Computed values

Measurements on SiO2 (amorphous) find a linear thermal expansion coefficient of 0.5 10⁻⁶/K (298 K). When coesite (SiO2) (C2/c) is calculated with r2SCAN meta-GGA, the degree of cancellation of the positive thermal expansivity contribution by negative-γ phonon modes at T = 300 K (r2SCAN meta-GGA) is 47 %, the fully quasi-harmonic mean linear thermal expansivity at T = 300 K computed with r2SCAN is 1.1 ppm/K and the Young's modulus times the square of the r2SCAN mean linear thermal expansion coefficient at 300 K is 0.196 J/(m³ K²).

We ran r2SCAN meta-GGA on ErNiRh2B (P4/mmm) and found that its degree of cancellation of the positive thermal expansivity contribution by negative-γ phonon modes at T = 300 K (r2SCAN meta-GGA) is 0.00 %, its fully quasi-harmonic mean linear thermal expansivity at T = 300 K computed with r2SCAN is 8.8 ppm/K and its CTE-mismatch stress per kelvin on a Si substrate (r2SCAN CTE) is 1.89 MPa/K.

When Hf4GaC3 (P63/mmc, hexagonal) is calculated with r2SCAN meta-GGA, the degree of cancellation of the positive thermal expansivity contribution by negative-γ phonon modes at T = 300 K (r2SCAN meta-GGA) is 0.00 % and the fully quasi-harmonic mean linear thermal expansivity at T = 300 K computed with r2SCAN is 6.4 ppm/K.

We ran r2SCAN meta-GGA on aluminum diboride (AlB2) (P6/mmm, hexagonal) and found that its degree of cancellation of the positive thermal expansivity contribution by negative-γ phonon modes at T = 300 K (r2SCAN meta-GGA) is 0.00 % and its fully quasi-harmonic mean linear thermal expansivity at T = 300 K computed with r2SCAN is 10.8 ppm/K.